First-principles data

[HSE06 + spin-orbit coupling] Ag2Ga2Te3S (space group C2): intrinsic thermopower at 900 K with a scattering rate proportional to the density of states = -738 uV/K
[r2SCAN + spin-orbit coupling] MgZnSi2As4 (space group I-4): intrinsic thermopower at 900 K with a scattering rate proportional to the density of states = -338 uV/K
[r2SCAN + spin-orbit coupling] monoclinic CaAs2 (space group P2_1/m) (remark: The undoped crystal's own electrons and holes change the coefficient by 10 μV/K or more up to 10¹⁹ per cm³ at 300 K, up to 10¹⁹ at 600 K and up to 10²⁰ at 900 K, and the second set's often at heavier doping and lower temperature too. Those values, of which some even have their sign reversed, hang on the overlap, and on giving electrons and holes the same relaxation time. r2SCAN can close a real gap): intrinsic thermopower at 300 K with a scattering rate proportional to the density of states = 55 uV/K
[r2SCAN + spin-orbit coupling] orthorhombic Hg2BeTe3 (space group Cmc2_1) (remark: The undoped crystal's own electrons and holes change the coefficient by 10 μV/K or more up to 10¹⁸ per cm³ at 900 K, and the second set's often at heavier doping and lower temperature too. Those values hang on the gap, and on giving electrons and holes the same relaxation time. r2SCAN usually makes a gap too narrow. HSE06 gives these bands a gap of 0.93 eV): intrinsic thermopower at 300 K with a scattering rate proportional to the density of states = -966 uV/K, intrinsic thermopower at 600 K with a scattering rate proportional to the density of states = -498 uV/K, intrinsic thermopower at 900 K with a scattering rate proportional to the density of states = -332 uV/K